Calculated properties

Q: What does DFT (r2SCAN) give for Cd4SeS3 (Pmn21)?
A: The electron-phonon coupling λ with 0.1 holes per atom in r2SCAN is 0.18, the logarithmic mean energy of the phonons that couple with 0.1 holes per atom in r2SCAN is 7.3 meV, the superconducting temperature by anisotropic theory with 0.1 holes per atom in r2SCAN is 0.0 K and the superconducting temperature with 0.1 holes per atom in r2SCAN is 0.0 K.